Calculated properties

When Li2Ni3CuSi2 [P-4m2] is calculated with r²SCAN, the bulk modulus is 152 GPa. When a sheet of Ga₃In₃Se₂Te₄ [No. 8] (thickness of 2 layers) is calculated with r2SCAN+D3(BJ), the energy of cleavage is 0.24 J/m2.